Simulation summary

Crystal & Symmetry & Functional & Result \\
\hline
W2RuCo2Si4 & P3m1 & DFT (r2SCAN) & cell volume V 129.6 Å³; number of formula units Z 1 \\
Sr2LuTaO6 & P21/c & hybrid DFT (HSE06) & unit cell volume (20 atoms) 275.6 Å³ \\
PdSc5H4 & P4/mmm, #123 & DFT (r2SCAN) & volume of the conventional unit cell 141.6 Å³; number of atoms in the cell 10 \\
Cu3TiSi3 & P4/nmm, #129 & DFT (r2SCAN) & volume of the conventional unit cell (Z = 2) 189.7 Å³ \\
Al2ZnCr & I-4m2, #119 & DFT (r2SCAN) & conventional cell volume (Z = 2) 116.3 Å³ \\
Ir7Mn & I4/mmm, #139 & DFT (PBEsol) & conventional cell volume 220.7 Å³; number of formula units Z 2; volume per atom 13.79 Å³ \\
In6S2Se2Te5 & C2/m, #12 & r2SCAN+D3(BJ) & unit cell volume 856.9 Å³; number of formula units Z 2 \\
Cd2HgZn3Te6 & P3m1 & Stillinger-Weber (force field) & conventional cell volume 371.7 Å³; number of formula units Z 1 \\
zircon-type BNbO4 & - & PET-MAD-S 1.6 (machine-learned potential) & cell volume 212.7 Å³; number of formula units Z 4; volume per atom 8.863 Å³ \\
GaRhFeZr & F-43m, #216 & MACE-MPA-0 (machine-learned potential) & volume of the conventional unit cell 241.1 Å³; number of formula units Z 4 \\
GaRhRuZr & F-43m, #216 & DFT (PBEsol) & cell volume (Z = 4) 241.8 Å³; volume per atom 15.11 Å³ \\
RuW2 & P-3m1, #164 & DFT (r2SCAN) & unit cell volume (Z = 2) 91.53 Å³; volume per atom 15.25 Å³ \\
InGa3NSb3 & Cm & DFT (PBEsol) & conventional cell volume 356.2 Å³; number of atoms in the cell 16 \\
NiFe3C4 & Cm, #8 & DFT (PBE) & unit cell volume (Z = 2) 131.8 Å³; volume per atom 8.240 Å³ \\
GaIn3Se3S & P3m1, #156 & PET-OMat-S+D3(BJ) (machine-learned potential) & unit cell volume 218.4 Å³; number of atoms in the cell 8 \\
InAl2P2Bi & Imm2 & hybrid DFT (HSE06) & unit cell volume 305.5 Å³; number of atoms in the cell 12 \\
TiTaP2 & P4/mmm, #123 & SevenNet-0 (machine-learned potential) & volume of the unit cell 62.37 Å³; number of atoms in the cell 4 \\
Cu3KCs2As2 & R-3m, #166 & DFT (PBEsol) & conventional cell volume (hexagonal axes) 674.3 Å³; number of formula units Z 3 \\
PtBaTeO6 & P312, #149 & hybrid DFT (HSE06) & unit cell volume (9 atoms) 138.2 Å³ \\
LiCd & P63/mmc & DFT (r2SCAN) & cell volume (8 atoms) 155.0 Å³ \\
Cu2LaGe2 & I4/mmm, #139 & DFT (PBE) & cell volume (10 atoms) 185.3 Å³ \\
Ba2Cu4ThO8 & Cmmm & DFT (r2SCAN) & unit cell volume 417.9 Å³; number of atoms in the cell 30 \\
Na2CsSbSe4 & I-42m, #121 & DFT (PBEsol) & volume of the conventional unit cell (Z = 2) 525.8 Å³ \\
Sn2Au2Mg & P-4m2, #115 & DFT (r2SCAN) & unit cell volume (5 atoms) 127.5 Å³ \\
In3Ti4 & P63/m, #176 & DFT (r2SCAN) & unit cell volume 269.2 Å³; number of formula units Z 2 \\
GaIrHfMg & F-43m, #216 & SCAN & conventional cell volume 259.3 Å³; number of formula units Z 4; volume per atom 16.21 Å³ \\
alpha-tin & - & DFT (r2SCAN) & unit-cell volume (8 atoms) 282.9 Å³ \\
Co7Zr4Ge6 & Im-3m, #229 & PET-OMat-S (machine-learned potential) & volume of the unit cell 490.6 Å³; number of formula units Z 2; volume per atom 14.43 Å³ \\
Pd & Fm-3m & DFT (PBEsol) & volume of the conventional unit cell 58.19 Å³; number of atoms in the cell 4; volume per atom 14.55 Å³ \\
CaGeO4H2 & Fdd2, #43 & DFT (r2SCAN) & volume of the conventional unit cell (Z = 8) 665.6 Å³ \\
La3CuN3 & P4/mmm & vdW-DF-C09 & unit cell volume 121.8 Å³; number of atoms in the cell 7 \\
δ′-niobium nitride & P63/mmc, #194 & DFT (r2SCAN) & unit-cell volume 43.21 Å³; number of atoms in the cell 4 \\